First-principles data

When LuInO3 (P63cm) is calculated with r2SCAN+rVV10, the unit cell volume (30 atoms) is 402.3 Å³.

We ran PBEsol on La2ZnSi (Pmc21) and found that its unit cell volume is 202.8 Å³, its number of atoms in the cell is 8 and its volume per atom is 25.35 Å³.

When ordered Bi2S1.5Te1.5 (R3m) is calculated with PBE+D3(BJ), the cell volume V (hexagonal axes, 30 atoms) is 874.8 Å³.

We ran PBE on Hg2CdTe3 (C2) and found that its volume of the unit cell is 400.1 Å³ and its number of formula units Z is 2.

We ran SevenNet-0 (machine-learned potential) on Ba2ZnSi (Amm2) and found that its unit cell volume is 276.3 Å³ and its number of formula units Z is 2.

We ran r2SCAN on ThC4 (C2/m) and found that its volume of the conventional unit cell is 121.9 Å³ and its number of atoms in the cell is 10.

We ran r2SCAN on PdAu5Ni4 (Cmmm) and found that its unit cell volume (Z = 2) is 290.3 Å³ and its volume per atom is 14.51 Å³.

We ran PBEsol on InGa3N2As2 (R3m) and found that its unit cell volume (hexagonal axes) is 424.1 Å³, its number of formula units Z is 3 and its volume per atom is 17.67 Å³.

We ran r2SCAN on Sc6ZrN7 (R-3m) and found that its volume of the unit cell (hexagonal axes, 42 atoms) is 481.7 Å³.

When HfTaNb (P3m1) is calculated with PBEsol, the cell volume V (Z = 1) is 56.19 Å³.

When Li2Zn3P2H2 (P212121) is calculated with r2SCAN, the conventional cell volume (36 atoms) is 509.0 Å³.

When Sr2Co2O5 (Pmmm) is calculated with r2SCAN, the conventional cell volume is 113.4 Å³ and the number of atoms in the cell is 9.